DFT results

crystal & symmetry & system & method & remark & result \\
\hline
Sr2Cr3O8 & P-1 & - & r2SCAN+U & - & shear elastic modulus 48.5 GPa; E 129 GPa; Poisson's ratio (μ) 0.33; ρ 4.62 g/cm3; bulk modulus (K) 126 GPa; universal elastic anisotropy (A_U) 1.8 \\
Fe3Ge & I4/mmm & - & r2SCAN with spin-orbit coupling, self-consistent & - & magnetic anisotropy energy density K calculated self-consistently with r²SCAN 1.26 MJ/m³; MCA energy per magnetic atom calculated self-consistently with r²SCAN 0.128 meV \\
orthorhombic CuTiSn2S5 (copper titanium tin sulfide) & Cmc21, no. 36 & (010) face, Sn termination above S, S, TiS and Sn & r2SCAN+rVV10 & - & perpendicular relaxation of the outermost tin atoms away from the slab's central plane -0.11 Å \\
PuPt & Cmcm & - & DFT-r2SCAN & - & ρλ product along the least favorable axis 32.6 ×10⁻¹⁶ Ω m² \\
orthorhombic RbAsH2 & Pmmn, no. 59 & - & DFT-r2SCAN & - & average volume per atom 24.5 Å^3/atom \\
monoclinic AgHgSe (silver mercury selenide) & C2/m, no. 12 & - & r2SCAN+rVV10 & with spin-orbit coupling & energy relative to the most stable decomposition products 41 meV/atom \\
orthorhombic MnCoB (manganese cobalt boride) & Pnma, no. 62 & - & DFT-PBEsol & - & incompressibility 258 GPa \\
tetragonal PrOBr & P4/nmm, no. 129 & O self-interstitial (O_i) & r2SCAN+rVV10 with HSE06 band edges & further charges may be stable & zero-phonon line energy E_ZPL for capture of a hole by the defect with charge -1 2.86 eV; Franck–Condon shift for hole capture at charge -1 1.80 eV; mean phonon energy ħω for hole capture at q = -1 16 meV; lower-bound estimate of the Huang–Rhys parameter S for hole trapping in charge state -1 113.9; classical hole capture barrier (q = -1) 0.16 eV; free-to-bound emission peak (radiative hole capture, initial q = -1) 1.06 eV \\
tetragonal Mn4Co4Ni4GeSi3 & P4mm, no. 99 & - & DFT-r2SCAN & - & average volume per atom 11.4 Å^3/atom \\
monoclinic AuInS (gold indium sulfide) & P21/c, no. 14 & Au self-interstitial (Au_i), in the growth that favours it most & r2SCAN with HSE06 band edges & further charges may be stable & E_f(q = +3, E_F = E_VBM) 0.81 eV; E_f(q = +2, E_F = E_VBM) 0.60 eV; E_f(q = +1, E_F = E_VBM) 0.36 eV; E_f(q = 0, E_F = E_VBM) 1.73 eV \\
orthorhombic SiTe & Cmc21, no. 36 & - & r2SCAN+rVV10 and r2SCAN & - & wavenumber of the most intense infrared band 306 cm⁻¹; highest infrared intensity among the vibrational modes 186 km/mol; total integrated IR intensity 253 km/mol; highest polar LO phonon frequency 510 cm⁻¹ \\
Sc2FeIrGa4 & Amm2 & - & DFT-r2SCAN & - & maximum integrated spin magnetization within an atomic sphere 2.54 μB \\